According to r²SCAN+SOC, KGaH₄ (space group P4₂/nmc, tetragonal) has an electronic band gap at the r2SCAN+SOC level of 4.95 eV.

According to r²SCAN+SOC, C13H12N2O2 (space group Cc) has an electronic band gap at the r2SCAN+SOC level of 2.96 eV.

At the r²SCAN+SOC level, K2MoO2(P2O7) (space group C2/c) shows an electronic band gap at the r2SCAN+SOC level of 3.32 eV.

At the r²SCAN+SOC level, C₈H₁₉ClGaN (space group P-1, triclinic) shows an electronic band gap at the r2SCAN+SOC level of 5.17 eV.

According to r²SCAN+SOC, C₂₀H₃₁N₈O₁₁V₃Zn₂ (space group P1, triclinic) has an electronic band gap at the r2SCAN+SOC level of 2.60 eV.

According to r²SCAN+SOC, NaLi₄TaO₅ (space group C2/m, monoclinic) has an electronic band gap at the r2SCAN+SOC level of 4.22 eV.

According to r²SCAN+SOC, Ca₂W₃O₈ (space group Cm, monoclinic) has an electronic band gap at the r2SCAN+SOC level of 1.17 eV.

According to r²SCAN+SOC, Ra₅SrO₆ (space group C2/m, monoclinic) has an electronic band gap at the r2SCAN+SOC level of 2.24 eV.

At the r²SCAN+SOC level, ordered Ba₀.₅Ca₀.₅ZrO₃ (space group Cmmm, orthorhombic) shows an electronic band gap at the r2SCAN+SOC level of 3.70 eV.

At the r²SCAN+SOC level, MgGaON (space group Pca2₁, orthorhombic) shows an electronic band gap at the r2SCAN+SOC level of 2.64 eV.

At the r²SCAN+SOC level, RbTaI₆ (space group F-43m, cubic) shows an electronic band gap at the r2SCAN+SOC level of 0.85 eV.

According to r²SCAN+SOC, RbGa₃P₆O₂₀ (space group C222₁, orthorhombic) has an electronic band gap at the r2SCAN+SOC level of 5.62 eV.

At the r²SCAN+SOC level, FrK₅I₆ (space group C2/m, monoclinic) shows an electronic band gap at the r2SCAN+SOC level of 4.16 eV.

According to r²SCAN+SOC, Ge(SO4)2 (space group C2/c) has an electronic band gap at the r2SCAN+SOC level of 4.82 eV.

At the r²SCAN+SOC level, HgInSI (space group P3m1) shows an electronic band gap at the r2SCAN+SOC level of 0.87 eV.

At the r²SCAN+SOC level, NaRaPS4 (space group P21/m) shows an electronic band gap at the r2SCAN+SOC level of 2.77 eV.